Computed values

Crystal; Space group; System; Theory; Remark; Result
tetragonal Au2BaSe2; I4_1/amd, tetragonal; -; r2SCAN with spin–orbit coupling; -; intrinsic carrier concentration at 900 K 6e+15 per cm³
Na3PdRh3O8; R-3m; -; r²SCAN; -; electron band mass 1.60 m0
tetragonal Co2GdB2C; I4/mmm, tetragonal; -; r²SCAN; -; "occupation n_5d per Gd atom 2.0; centre of gravity of the occupied Gd 5d states with respect to the Fermi energy -3.70 eV; occupation n_4f per Gd atom 7.1; centre of gravity of the occupied Gd 4f states with respect to the Fermi energy -4.45 eV; occupation n_3d per Co atom 7.8; centre of gravity of the occupied Co 3d states with respect to the Fermi energy -2.06 eV"
monoclinic VKTe2; C2/m, monoclinic; -; r2SCAN+rVV10; -; ΔHf -0.83 eV/atom
rhombohedral Al2ZnPd4La; R-3m, rhombohedral; point defect Ga_Zn, 1/4 substitution; OFR2; -; density of electronic states g(E) within roughly 0.4 eV on either side of the Fermi level 0.453 states/eV per atom
orthorhombic Zn3Zr2Y3; Immm, orthorhombic; -; r²SCAN; -; "Zr–Zn nearest-neighbor distance 2.91 Å; Y–Zn nearest-neighbor distance 3.04 Å"
FeHP2O7; P21/c; -; r2SCAN+U; -; "Pugh's ratio B/G 0.91; longitudinal wave speed cL 5.25 km s⁻¹; shear wave velocity 3.50 km s⁻¹; average speed of sound 3.83 km s⁻¹; Debye temperature (ΘD) 508 K; minimum phonon thermal conductivity 1.4 W/(m K)"
orthorhombic Ga5Cu6Y3; Immm, orthorhombic; -; r²SCAN; -; "C11 190 GPa; C12 91.9 GPa; C13 45.7 GPa; C22 127 GPa; C23 90.6 GPa; C33 161 GPa"
trigonal TcLiKF6; P-31c, trigonal; -; HSE06; -; calculated bandgap 4.48 eV
tetragonal Ga4CrV4; I4/mmm, tetragonal; -; r²SCAN; -; "occupation n_4p per Ga atom 2.4; centre of gravity of the occupied Ga 4p states with respect to the Fermi energy -3.81 eV"
Ag(111) bonded to Sc2O3(110) (bixbyite structure); -; -; r2SCAN+rVV10; this method failed a lab check: a work of adhesion's change between two substrates; "separation work 0.83 J/m^2; work of adhesion Wad (at most 2γ_metal) 0.83 J/m^2; equilibrium contact angle 109 °"
rhombohedral Ga7Te10; R32, rhombohedral; holes; HSE06; -; "Seebeck coefficient (1e+18 cm⁻³ doping, 900 K) 680 μV K⁻¹; Seebeck coefficient (1e+19 cm⁻³ doping, 900 K) 485 μV K⁻¹; Seebeck coefficient (1e+20 cm⁻³ doping, 900 K) 286 μV K⁻¹; Seebeck coefficient (1e+21 cm⁻³ doping, 900 K) 87 μV K⁻¹"
Pnma BaCu2Se2(001) on Pnma YF3(010); -; -; r2SCAN+rVV10 with HSE06 band edges; -; "valence band offset ΔEv (positive if lower in the substrate) 6.98 eV; conduction band offset ΔEc (positive if lower in the substrate) -1.64 eV"
ZrS3(001)/Mg3P2O8(011) heterojunction; -; -; r2SCAN+rVV10 with HSE06 band edges; -; "valence band offset ΔEv (positive if lower in the substrate) 1.97 eV; conduction band offset ΔEc (positive if lower in the substrate) -3.31 eV"
tetragonal CdZnNi2Mg4Ba2; P4mm, tetragonal; -; PET-OMat-S (machine-learned potential); without LO-TO splitting; top zone-centre optical mode 222 cm⁻¹
Cu2MgSiSe2S2; C2; -; HSE06+D3; -; net magnetization 0.00 μB per atom
monoclinic WMgHoLiN4; Pc, monoclinic; -; r²SCAN; -; "maximum electromechanical coupling coefficient k_t² 38.0 %; maximum longitudinal piezoelectric coefficient d33 153.8 pC/N; e33,max 2.52 C m⁻²; maximum e31,f 3.82 C m⁻²; highest longitudinal piezoelectric g constant 282.7 mV m/N; highest thin-film figure of merit for energy harvesting (e31,f²/ε) 59.2 GPa"
SiC0.72N0.28 glass (mass density 2.302 g cm⁻³); -; -; r2SCAN+rVV10; a learned potential made the glass; "κ_min (Cahill-Pohl, 300 K) 1.4 W/(m K); Cahill-Pohl lower limit to the thermal conductivity at high T 1.9 W/(m K); longitudinal wave velocity 8.82 km s⁻¹; transverse sound velocity 5.70 km s⁻¹"
orthorhombic Zn6Sc5Ca; Immm, orthorhombic; -; r²SCAN; -; "Fermi-level DOS projected onto Ca 3d orbitals (per eV per Ca atom) 0.41; Fermi-level DOS projected onto Sc 3d orbitals (per eV per Sc atom) 1.04; Fermi-level DOS projected onto Zn 3d orbitals (per eV per Zn atom) 0.015"
Ba8Pd5Ag; I-4; -; r²SCAN; -; Fermi-level density of states 0.66 per eV per atom
orthorhombic BiPd5; Cmmm, orthorhombic; -; r²SCAN; -; cell volume per atom 16.4 Å³/atom
orthorhombic ordered Ga0.5Al0.5N; Pmc2_1, orthorhombic; point defect Al_i; r2SCAN with HSE06 band edges; further charges may be stable; "transition level ε(+1/0) measured from the VBM 4.20 eV; transition level ε(+1/0) measured down from the CBM 0.17 eV"
Zr–Al–Hf–O–N glass (21.5 at.% Zr, 8.7 at.% Al, 6.2 at.% Hf, 54.1 at.% O and 9.5 at.% N); -; -; r²SCAN; a learned potential made the glass; static dielectric constant 20.452
LiUO3; R3c; -; r2SCAN+U shifted to the HSE06 gap; -; "long-wavelength refractive index 2.06; optical dielectric constant 4.23; 589 nm refractive index 2.11; long-wavelength birefringence 0.033; optical birefringence at 589 nm 0.037; Abbe's number 29"